First-principles data

[r²SCAN+rVV10] Ba2Bi2O2S3 (C2/m): per-axis rms displacement of Ba atoms from equilibrium at 298 K = 0.098 Å, per-axis rms displacement of Bi atoms from equilibrium at 298 K = 0.101 Å, per-axis rms displacement of O atoms from equilibrium at 298 K = 0.103 Å, per-axis rms displacement of S atoms from equilibrium at 298 K = 0.114 Å
[r²SCAN+rVV10] Hg2SBrCl (C2/m): average volume per atom = 28 Å^3/atom
[r²SCAN+U] RaNiAtO6 (C2): nickel site moment = 1.00 Bohr magnetons
[r²SCAN] Zr3VFe4 (P4/mmm): bulk resistivity times mean free path along the axis where the product is largest = 14.4 ×10⁻¹⁶ Ω m², transport spin polarisation = 39 %
[r²SCAN] Ba4Sr2Ca3 (C2/m): theoretical E_gap = 0.0 eV
[PET-OMat-S (machine-learned potential)] Y2Co2RhSn (C2/m): minimum optical phonon frequency ω_min at the Γ point (imaginary modes negative) = 35.87 1/cm
[HSE06] ordered Hf0.75Ti0.25C (Pm-3m): minimum optical phonon frequency ω_min at the Γ point (imaginary modes negative) = 154.8 1/cm
[r²SCAN] Sc2O3 glass, Sc-site Yb, averaged over sites, Fermi level at the valence band maximum, referenced to fcc Yb and hcp Sc (remark: the same calculation in HSE06 failed its lab check; a learned potential made the glass): defect formation enthalpy in charge state +1 = 1.07 eV, defect formation enthalpy in charge state 0 = 1.20 eV, defect formation enthalpy in charge state -1 = 4.28 eV
[r²SCAN] Ti2TaPt3 (Imma): elastic stiffness C11 = 299 GPa, elastic stiffness C12 = 160 GPa, elastic stiffness C13 = 203 GPa, elastic stiffness C22 = 389 GPa, elastic stiffness C23 = 162 GPa, elastic stiffness C33 = 301 GPa
[r²SCAN] KZn4SbO7 (P63mc): bulk modulus = 148 GPa
[r²SCAN with HSE06's shift] Sn20.9Zn18.6O60.5 glass (remark: a learned potential made the glass): n(633 nm) = 2.067
[HSE06+D3(BJ)] Hf4ZrS8Te2 (C2/m): theoretical direct band gap = 0.548 eV